DFT results

Formula & Space group & Method & Result \\
\hline
WNi12Sn3 & #123 & r²SCAN & distance to the convex hull 24 meV atom⁻¹; crystal binding energy relative to isolated atoms 4.70 eV/atom; DOS at the Fermi level 0.66 per eV per atom; bare Sommerfeld coefficient 25.0 mJ/(mol K²); theoretical density 10.48 g cm⁻³; formation energy E_f calculated with spin–orbit coupling (SOC) -0.095 eV/atom \\
SrNi3Rh4O12 & #204 & r2SCAN+U & distance to the convex hull 87 meV atom⁻¹; DOS at the Fermi level 0.36 per eV per atom; bare Sommerfeld coefficient 17.2 mJ/(mol K²); theoretical density 6.93 g cm⁻³ \\
LaYMg6 & P-6m2 & r²SCAN & distance to the convex hull 40 meV atom⁻¹; crystal binding energy relative to isolated atoms 2.37 eV/atom; DOS at the Fermi level 0.84 per eV per atom; bare Sommerfeld coefficient 15.84 mJ/(mol K²); theoretical density 2.95 g cm⁻³ \\
UNiPN & #129 & r²SCAN & distance to the convex hull 0.0 meV atom⁻¹; crystal binding energy relative to isolated atoms 5.85 eV/atom; DOS at the Fermi level 0.71 per eV per atom; bare Sommerfeld coefficient 6.72 mJ/(mol K²); theoretical density 10.08 g cm⁻³; formation energy E_f calculated with spin–orbit coupling (SOC) -1.305 eV/atom \\
Y4Mg3Ni2 & #10 & r²SCAN & distance to the convex hull 0.0 meV atom⁻¹; crystal binding energy relative to isolated atoms 3.68 eV/atom; DOS at the Fermi level 0.70 per eV per atom; bare Sommerfeld coefficient 14.85 mJ/(mol K²); theoretical density 4.19 g cm⁻³ \\
CePtSbH & #156 & r²SCAN & distance to the convex hull 0.0 meV atom⁻¹; crystal binding energy relative to isolated atoms 4.65 eV/atom; DOS at the Fermi level 0.36 per eV per atom; bare Sommerfeld coefficient 3.36 mJ/(mol K²); theoretical density 10.03 g cm⁻³; formation energy E_f calculated with spin–orbit coupling (SOC) -1.012 eV/atom \\
BaAg2Sn3 & #191 & r²SCAN & distance to the convex hull 80 meV atom⁻¹; crystal binding energy relative to isolated atoms 3.21 eV/atom; DOS at the Fermi level 0.40 per eV per atom; bare Sommerfeld coefficient 5.64 mJ/(mol K²); theoretical density 7.26 g cm⁻³; formation energy E_f calculated with spin–orbit coupling (SOC) -0.286 eV/atom \\
Li3PaU2Se6 & #12 & r²SCAN & distance to the convex hull 25 meV atom⁻¹; crystal binding energy relative to isolated atoms 4.65 eV/atom; DOS at the Fermi level 0.41 per eV per atom; bare Sommerfeld coefficient 11.6 mJ/(mol K²); theoretical density 6.96 g cm⁻³; formation energy E_f calculated with spin–orbit coupling (SOC) -1.539 eV/atom \\
K2Pd2PaS4 & #12 & r²SCAN & distance to the convex hull 45 meV atom⁻¹; crystal binding energy relative to isolated atoms 4.45 eV/atom; DOS at the Fermi level 0.18 per eV per atom; bare Sommerfeld coefficient 3.78 mJ/(mol K²); theoretical density 5.23 g cm⁻³; formation energy E_f calculated with spin–orbit coupling (SOC) -1.327 eV/atom \\
Ni2In9 & P2/m & r²SCAN & distance to the convex hull 78 meV atom⁻¹; crystal binding energy relative to isolated atoms 2.84 eV/atom; DOS at the Fermi level 0.40 per eV per atom; bare Sommerfeld coefficient 10.4 mJ/(mol K²); theoretical density 7.61 g cm⁻³ \\
TbMg3 & #225 & r²SCAN & distance to the convex hull 0.0 meV atom⁻¹; DOS at the Fermi level 0.45 per eV per atom; bare Sommerfeld coefficient 4.24 mJ/(mol K²); theoretical density 3.95 g cm⁻³ \\
Zr3Co2Zn & P4/mmm & r²SCAN & distance to the convex hull 10 meV atom⁻¹; crystal binding energy relative to isolated atoms 4.98 eV/atom; DOS at the Fermi level 0.43 per eV per atom; bare Sommerfeld coefficient 6.06 mJ/(mol K²); theoretical density 7.37 g cm⁻³ \\
CaAu3Al3 & #11 & r²SCAN & distance to the convex hull 73 meV atom⁻¹; crystal binding energy relative to isolated atoms 3.87 eV/atom; DOS at the Fermi level 0.36 per eV per atom; bare Sommerfeld coefficient 5.95 mJ/(mol K²); theoretical density 8.80 g cm⁻³; formation energy E_f calculated with spin–orbit coupling (SOC) -0.592 eV/atom \\
YNiSb & #194 & r²SCAN & distance to the convex hull 91 meV atom⁻¹; crystal binding energy relative to isolated atoms 4.67 eV/atom; DOS at the Fermi level 0.42 per eV per atom; bare Sommerfeld coefficient 2.97 mJ/(mol K²); theoretical density 7.08 g cm⁻³; formation energy E_f calculated with spin–orbit coupling (SOC) -0.898 eV/atom \\
CaAg6Ge2 & #123 & r²SCAN & distance to the convex hull 34 meV atom⁻¹; crystal binding energy relative to isolated atoms 3.16 eV/atom; DOS at the Fermi level 0.31 per eV per atom; bare Sommerfeld coefficient 6.66 mJ/(mol K²); theoretical density 8.05 g cm⁻³ \\
Ca7Ag2Au2 & #44 & r²SCAN & distance to the convex hull 28 meV atom⁻¹; crystal binding energy relative to isolated atoms 2.92 eV/atom; DOS at the Fermi level 0.67 per eV per atom; bare Sommerfeld coefficient 17.4 mJ/(mol K²); theoretical density 4.55 g cm⁻³; formation energy E_f calculated with spin–orbit coupling (SOC) -0.456 eV/atom \\
Pd3Au4Bi & I4/mmm & r²SCAN & distance to the convex hull 77 meV atom⁻¹; crystal binding energy relative to isolated atoms 3.61 eV/atom; DOS at the Fermi level 0.36 per eV per atom; bare Sommerfeld coefficient 6.80 mJ/(mol K²); theoretical density 15.41 g cm⁻³; formation energy E_f calculated with spin–orbit coupling (SOC) -0.051 eV/atom \\
Ca2YCu & P4mm & r²SCAN & distance to the convex hull 87 meV atom⁻¹; crystal binding energy relative to isolated atoms 3.08 eV/atom; DOS at the Fermi level 0.66 per eV per atom; bare Sommerfeld coefficient 6.16 mJ/(mol K²); theoretical density 3.17 g cm⁻³ \\
ZrPd2Cu & #139 & r²SCAN & distance to the convex hull 24 meV atom⁻¹; crystal binding energy relative to isolated atoms 5.06 eV/atom; DOS at the Fermi level 0.39 per eV per atom; bare Sommerfeld coefficient 3.68 mJ/(mol K²); theoretical density 9.85 g cm⁻³ \\
MnCoNi4 & #47 & r²SCAN & distance to the convex hull 87 meV atom⁻¹; crystal binding energy relative to isolated atoms 4.48 eV/atom; DOS at the Fermi level 0.85 per eV per atom; bare Sommerfeld coefficient 12.00 mJ/(mol K²); theoretical density 8.73 g cm⁻³ \\
Zr8N7 & #12 & r²SCAN & distance to the convex hull 1 meV atom⁻¹; crystal binding energy relative to isolated atoms 7.11 eV/atom; DOS at the Fermi level 0.30 per eV per atom; bare Sommerfeld coefficient 10.6 mJ/(mol K²); theoretical density 7.11 g cm⁻³ \\
SrPd3In3 & P63/m & r²SCAN & distance to the convex hull 115 meV atom⁻¹; crystal binding energy relative to isolated atoms 3.60 eV/atom; DOS at the Fermi level 0.26 per eV per atom; bare Sommerfeld coefficient 4.34 mJ/(mol K²); theoretical density 7.74 g cm⁻³ \\
La4ON3 & Pm-3m & r²SCAN & distance to the convex hull 13 meV atom⁻¹; crystal binding energy relative to isolated atoms 6.08 eV/atom; DOS at the Fermi level 0.20 per eV per atom; bare Sommerfeld coefficient 3.76 mJ/(mol K²); theoretical density 7.00 g cm⁻³ \\
ScPd4 & #74 & r²SCAN & distance to the convex hull 66 meV atom⁻¹; crystal binding energy relative to isolated atoms 4.73 eV/atom; DOS at the Fermi level 0.56 per eV per atom; bare Sommerfeld coefficient 6.60 mJ/(mol K²); theoretical density 9.89 g cm⁻³ \\